First-principles data

With r²SCAN+rVV10, we obtain for KCrGeSe3 (No. 11) a Curie temperature of 90 K, a mean field temperature of 240 K, a Curie Weiss temperature of 240 K, a magnon bandwidth of 63 meV, a spin wave stiffness of 52 meV Å² and an exchange stiffness of 0.41 pJ/m.

With r2SCAN, we obtain for SrIrO3 (No. 167) a Curie temperature of 277 K, a mean field temperature of 433 K, a Curie Weiss temperature of 433 K and a magnon bandwidth of 629 meV.

With r2SCAN, we obtain for Ti4Fe5Zn (No. 123) a Curie temperature of 1230 K, a mean field temperature of 1520 K and a Curie Weiss temperature of 1450 K.

Calculations on RbPtTeO6 (No. 149) with r2SCAN yield a Curie temperature of 22 K, a mean field temperature of 39 K, a Curie Weiss temperature of 39 K and a magnon bandwidth of 52 meV.

Calculations on CaRh3O4 (No. 223) with r2SCAN yield a Curie temperature of 58 K, a mean field temperature of 83 K, a Curie Weiss temperature of 83 K and a magnon bandwidth of 243 meV.

Calculations on NiBO3 (No. 167) with r2SCAN yield a Curie temperature of 370 K, a mean field temperature of 525 K, a Curie Weiss temperature of 525 K and a magnon bandwidth of 590 meV.

With r²SCAN+U, we obtain for Li4MnCl6F (I-4m2) a Curie temperature of 36 K, a mean field temperature of 47 K, a Curie Weiss temperature of 47 K, a magnon bandwidth of 13 meV, a spin wave stiffness of 47 meV Å² and an exchange stiffness of 0.29 pJ/m.

With r2SCAN, we obtain for CrPSe (P213) a Curie temperature of 565 K, a mean field temperature of 725 K, a Curie Weiss temperature of 725 K, a magnon bandwidth of 176 meV, a spin wave stiffness of 375 meV Å² and an exchange stiffness of 8.4 pJ/m.

With r²SCAN+U, we obtain for SrAg2MnV2O8 (No. 15) a Curie temperature of 3.7 K, a mean field temperature of 6.1 K, a Curie Weiss temperature of 6.1 K, a magnon bandwidth of 1.1 meV, a spin wave stiffness of 2.2 meV Å² and an exchange stiffness of 0.02 pJ/m.

With r²SCAN+U, we obtain for double perovskite NiMnIn2O6 a Curie temperature of 87 K, a mean field temperature of 129 K, a Curie Weiss temperature of 120 K, a magnon bandwidth of 60 meV, a spin wave stiffness of 51 meV Å² and an exchange stiffness of 0.98 pJ/m.

With r²SCAN+U, we obtain for CrNbO4 (Pbcn) a Curie temperature of 23 K, a mean field temperature of 33 K, a Curie Weiss temperature of 33 K, a magnon bandwidth of 12 meV, a spin wave stiffness of 14 meV Å² and an exchange stiffness of 0.26 pJ/m.

Calculations on V3O4F2 (No. 2) with r²SCAN+U yield a Curie temperature of 153 K, a mean field temperature of 248 K, a Curie Weiss temperature of 197 K, a magnon bandwidth of 191 meV, a spin wave stiffness of 93 meV Å² and an exchange stiffness of 1.9 pJ/m.

With r2SCAN, we obtain for Y5Zn2Te2 (No. 63) a Curie temperature of 108 K, a mean field temperature of 206 K, a Curie Weiss temperature of 173 K and a magnon bandwidth of 328 meV.

With r2SCAN, we obtain for Ag3HfF8 (No. 221) a Curie temperature of 68 K, a mean field temperature of 85 K, a Curie Weiss temperature of 85 K and a magnon bandwidth of 203 meV.